First-principles data

- CrP (P-6m2, hexagonal): r2SCAN resistivity × MFP, worst axis 12.0 ×10⁻¹⁶ Ω m²